DFT results

r2SCAN+rVV10 predicts that SrLa4Se5 (space group C2/m) has a resistivity–mean free path product along the worst axis of 29.5 ×10⁻¹⁶ Ω m².

r²SCAN predicts that Y2RuPt (space group P4/mmm) has a resistivity–mean free path product along the worst axis of 29.8 ×10⁻¹⁶ Ω m².

r²SCAN gives PdAg2F (space group P4/mmm) a resistivity–mean free path product along the worst axis of 71.5 ×10⁻¹⁶ Ω m².

r²SCAN predicts that LaAg2Zn4 (space group I4/mmm) has a resistivity–mean free path product along the worst axis of 18.4 ×10⁻¹⁶ Ω m².